Calculated properties

With vdW-DF-cx, we obtain for inverse Heusler Mn₂CoGe [F-43m, no. 216] a magnetic moment per formula unit of 3.00 μB.
Calculations on BaCaCo2O5 [P4mm] with r²SCAN+U yield a total magnetic moment per formula unit of 1.19 μB.
Calculations on CaNd2SnC [P4/mmm] with r2SCAN (remark: 4f moments left out) yield a magnetic moment of 0.00 μB/formula unit.
Calculations on Nb₅Pd₅Te₂ [P-4m2, no. 115] with r2SCAN yield a net magnetic moment of 0.00 μB/formula unit.
Calculations on silver(III) oxide [Fdd2, no. 43] with PBE yield a total spin moment of 0.00 μB per formula unit.
Calculations on Li₅AgAs₂ [I-42d, no. 122] with HSE06 yield a magnetic moment per formula unit of 0.00 μB.
Calculations on Co₈NiPt₂ [Cm, no. 8] with r²SCAN+rVV10 (remark: another spin order may be lower) yield a net magnetic moment of 16.55 μB per formula unit.
With r²SCAN+rVV10, we obtain for Tl₂TcBr₂F₄ [C2/m, no. 12] a magnetic moment of 0.00 μB/formula unit.
Calculations on Ca3FeN3 [P63/m] with r2SCAN yield a magnetic moment of 0.00 μB/formula unit.
Calculations on MnFeRu₄Ga₂ [P4/mmm, no. 123] with r2SCAN yield a total magnetic moment per formula unit of 0.00 μB.
With r2SCAN, we obtain for Ni₇Si₃ [C2/m, no. 12] a total magnetic moment of 0.00 μB per formula unit.
Calculations on Ti₂VAlC [P4/mmm, no. 123] with r2SCAN yield a total spin moment per formula unit of 0.00 μB.
With r2SCAN, we obtain for SrIrIn2 [Cmcm] a magnetic moment of 0.00 μB per formula unit.
Calculations on herzenbergite (tin monosulfide) with optB86b-vdW yield a total spin moment per formula unit of 0.00 μB.
With r2SCAN, we obtain for zircon-type titanium orthosilicate a magnetic moment of 0.00 μB per formula unit.
With r²SCAN+U, we obtain for lanthanum cobalt manganite [C2/m, no. 12] a net moment of 6.0 μB/formula unit.
With PBEsol, we obtain for MnFeNi₆ [Fm-3m, no. 225] a net moment per formula unit of 9.95 μB.
With r²SCAN+rVV10, we obtain for Eu₃SnI₈ [R-3m, no. 166] (remark: the magnetic order is undecided) a total magnetic moment per formula unit of 21.0 μB.
Calculations on SrIr2 [Fd-3m] with r2SCAN yield a total magnetic moment of 0.5 μB per formula unit.
With vdW-DF, we obtain for Mn₂PtAg [F222, no. 22] (remark: another spin order may be lower) a total magnetic moment per formula unit of 8.21 μB.
With r2SCAN, we obtain for NbMo2O8 [P-3m1] (remark: the magnetic order is undecided) a magnetic moment of 0.56 μB per formula unit.
Calculations on yttrium oxybromide [R-3m, no. 166] with rev-vdW-DF2 yield a total magnetic moment per formula unit of 0.00 μB.
Calculations on V₃CrRu₄ [Im-3m, no. 229] with PBEsol+SOC yield a magnetic moment of 3.42 μB/formula unit.
Calculations on CrTe₅ [Cmmm, no. 65] with LDA (remark: another spin order may be lower) yield a total magnetic moment of 3.50 μB per formula unit.
With r2SCAN, we obtain for D019 NbCo₃ a magnetic moment of 0.00 μB per formula unit.
With r2SCAN, we obtain for SrNi2P4 [I4/mmm] a magnetic moment of 0.00 μB/formula unit.
Calculations on MnAs₂O₆ [P-31m, no. 162] with r²SCAN+U yield a total magnetic moment of 0.00 μB per formula unit.
With r²SCAN+rVV10, we obtain for Bi2IrVTe6 [C2/m] a magnetic moment of 0.00 μB/formula unit.
Calculations on Sn4O7(NO3)2 [P21] with rev-vdW-DF2 yield a magnetic moment per formula unit of 0.00 μB.
With r²SCAN+rVV10, we obtain for MnCoNi₃ [Cm, no. 8] (remark: another spin order may be lower) a net magnetic moment of 7.61 μB per formula unit.
Calculations on L12 TaRh₃ with HSEsol yield a net moment of 0.00 μB/formula unit.
With r2SCAN, we obtain for ZnTcO₃ [R3c, no. 161] a magnetic moment of 0.00 μB/formula unit.